Computed values

formula  space group  theory  result
AlY3Zn2  #123  r2SCAN  energy above the convex hull 6 meV atom⁻¹; E_coh 3.56 eV atom⁻¹; DOS at E_F 0.72 per eV per atom; band-structure Sommerfeld coefficient γ_band 10.26 mJ/(mol K²); volumetric mass density 5.13 g/cm³
Ag3F12Li4Na  #204  r2SCAN  energy above the convex hull 11 meV atom⁻¹; E_coh 3.55 eV atom⁻¹; DOS at E_F 0.76 per eV per atom; band-structure Sommerfeld coefficient γ_band 36.0 mJ/(mol K²); volumetric mass density 4.63 g/cm³
As4Co4TiZr2  #6  r2SCAN  energy above the convex hull 99 meV atom⁻¹; E_coh 4.88 eV atom⁻¹; DOS at E_F 0.48 per eV per atom; band-structure Sommerfeld coefficient γ_band 12.4 mJ/(mol K²); volumetric mass density 7.51 g/cm³
Co3Fe  #10  r2SCAN  energy above the convex hull 23 meV atom⁻¹; E_coh 4.80 eV atom⁻¹; DOS at E_F 0.75 per eV per atom; band-structure Sommerfeld coefficient γ_band 7.08 mJ/(mol K²); volumetric mass density 8.63 g/cm³
Mg2Sc  #63  r2SCAN  energy above the convex hull 15 meV atom⁻¹; E_coh 2.50 eV atom⁻¹; DOS at E_F 0.82 per eV per atom; band-structure Sommerfeld coefficient γ_band 5.82 mJ/(mol K²); volumetric mass density 2.23 g/cm³
Ru6PdP4  P-6m2  r2SCAN  energy above the convex hull 91 meV atom⁻¹; E_coh 5.49 eV atom⁻¹; DOS at E_F 0.65 per eV per atom; band-structure Sommerfeld coefficient γ_band 16.7 mJ/(mol K²); volumetric mass density 9.40 g/cm³
GaMg4Rh5  #123  r2SCAN  energy above the convex hull 18 meV atom⁻¹; E_coh 4.25 eV atom⁻¹; DOS at E_F 0.40 per eV per atom; band-structure Sommerfeld coefficient γ_band 9.4 mJ/(mol K²); volumetric mass density 7.83 g/cm³
CuCoOS  P21/m  r2SCAN  energy above the convex hull 468 meV atom⁻¹; E_coh 3.93 eV atom⁻¹; DOS at E_F 0.30 per eV per atom; band-structure Sommerfeld coefficient γ_band 2.84 mJ/(mol K²); volumetric mass density 4.87 g/cm³
LiO13V6  #12  r2SCAN+U  energy above the convex hull 42 meV atom⁻¹; DOS at E_F 0.09 per eV per atom; band-structure Sommerfeld coefficient γ_band 4.4 mJ/(mol K²); volumetric mass density 3.84 g/cm³
Au2Zn7  #164  r2SCAN  energy above the convex hull 91 meV atom⁻¹; E_coh 1.97 eV atom⁻¹; DOS at E_F 0.20 per eV per atom; band-structure Sommerfeld coefficient γ_band 4.14 mJ/(mol K²); volumetric mass density 10.63 g/cm³; formation energy per atom including spin-orbit coupling -0.079 eV atom⁻¹
AlB4Nb  #191  r2SCAN  energy above the convex hull 22 meV atom⁻¹; E_coh 6.21 eV atom⁻¹; DOS at E_F 0.12 per eV per atom; band-structure Sommerfeld coefficient γ_band 1.68 mJ/(mol K²); volumetric mass density 5.10 g/cm³
AlAu2MgSc2Zn2  #115  r2SCAN  energy above the convex hull 41 meV atom⁻¹; E_coh 3.47 eV atom⁻¹; DOS at E_F 0.26 per eV per atom; band-structure Sommerfeld coefficient γ_band 4.96 mJ/(mol K²); volumetric mass density 8.00 g/cm³; formation energy per atom including spin-orbit coupling -0.599 eV atom⁻¹
Pd3ScSi2  #12  r2SCAN  energy above the convex hull 48 meV atom⁻¹; E_coh 5.09 eV atom⁻¹; DOS at E_F 0.51 per eV per atom; band-structure Sommerfeld coefficient γ_band 7.26 mJ/(mol K²); volumetric mass density 7.35 g/cm³
Ca5Cd4Sr  #123  r2SCAN  energy above the convex hull 14 meV atom⁻¹; E_coh 1.94 eV atom⁻¹; DOS at E_F 0.74 per eV per atom; band-structure Sommerfeld coefficient γ_band 17.4 mJ/(mol K²); volumetric mass density 3.84 g/cm³
AlIn3Mg6  #164  r2SCAN  energy above the convex hull 94 meV atom⁻¹; E_coh 2.13 eV atom⁻¹; DOS at E_F 0.38 per eV per atom; band-structure Sommerfeld coefficient γ_band 8.9 mJ/(mol K²); volumetric mass density 3.81 g/cm³
HfPdPt2  P4/mmm  r2SCAN  energy above the convex hull 0.0 meV atom⁻¹; E_coh 6.53 eV atom⁻¹; DOS at E_F 0.08 per eV per atom; band-structure Sommerfeld coefficient γ_band 0.80 mJ/(mol K²); volumetric mass density 17.55 g/cm³; formation energy per atom including spin-orbit coupling -1.060 eV atom⁻¹
Pt7Si4Y3  #12  r2SCAN  energy above the convex hull 14 meV atom⁻¹; E_coh 6.23 eV atom⁻¹; DOS at E_F 0.33 per eV per atom; band-structure Sommerfeld coefficient γ_band 10.8 mJ/(mol K²); volumetric mass density 12.17 g/cm³; formation energy per atom including spin-orbit coupling -1.153 eV atom⁻¹
AgPtSc2  #225  r2SCAN  energy above the convex hull 16 meV atom⁻¹; E_coh 4.97 eV atom⁻¹; DOS at E_F 0.62 per eV per atom; band-structure Sommerfeld coefficient γ_band 5.88 mJ/(mol K²); volumetric mass density 8.78 g/cm³; formation energy per atom including spin-orbit coupling -0.812 eV atom⁻¹
IrSiSr  #129  r2SCAN+rVV10  energy above the convex hull 0.0 meV atom⁻¹; E_coh 5.59 eV atom⁻¹; DOS at E_F 0.44 per eV per atom; band-structure Sommerfeld coefficient γ_band 3.09 mJ/(mol K²); volumetric mass density 7.09 g/cm³; formation energy per atom including spin-orbit coupling -0.782 eV atom⁻¹
Rh2Si3Ti3  #63  r2SCAN  energy above the convex hull 53 meV atom⁻¹; E_coh 5.78 eV atom⁻¹; DOS at E_F 0.66 per eV per atom; band-structure Sommerfeld coefficient γ_band 12.48 mJ/(mol K²); volumetric mass density 6.13 g/cm³
Al6Co5Mn  #65  r2SCAN  energy above the convex hull 32 meV atom⁻¹; E_coh 4.50 eV atom⁻¹; DOS at E_F 0.24 per eV per atom; band-structure Sommerfeld coefficient γ_band 6.8 mJ/(mol K²); volumetric mass density 6.01 g/cm³
AuIr2La2  #71  r2SCAN  energy above the convex hull 88 meV atom⁻¹; E_coh 5.86 eV atom⁻¹; DOS at E_F 0.60 per eV per atom; band-structure Sommerfeld coefficient γ_band 7.05 mJ/(mol K²); volumetric mass density 12.61 g/cm³; formation energy per atom including spin-orbit coupling -0.748 eV atom⁻¹
La4Ag2S  C2/m  r2SCAN  energy above the convex hull 45 meV atom⁻¹; E_coh 4.29 eV atom⁻¹; DOS at E_F 0.82 per eV per atom; band-structure Sommerfeld coefficient γ_band 13.44 mJ/(mol K²); volumetric mass density 6.31 g/cm³
Sc2ZrCo  Pnma  r2SCAN  energy above the convex hull 49 meV atom⁻¹; E_coh 4.74 eV atom⁻¹; DOS at E_F 1.02 per eV per atom; band-structure Sommerfeld coefficient γ_band 9.64 mJ/(mol K²); volumetric mass density 4.94 g/cm³